CoSc2IO8 (Cmmm) by r2SCAN → enthalpy of formation -1.96 eV atom⁻¹